DFT results

Calculations on CaAgBiSe$_{3}$ (P2$_{1}$/m, no. 11) with r2SCAN shifted to the HSE06 gap + spin-orbit coupling yield a refractive index in the long-wavelength limit of 3.32, a high-frequency dielectric constant of 11.0, a RI at 589 nm of 4.09, a birefringence in the long-wavelength limit of 0.240, an optical anisotropy Δn (589 nm) of 0.477 and a direct absorption onset at α = 1 μm⁻¹ of 1.34 eV.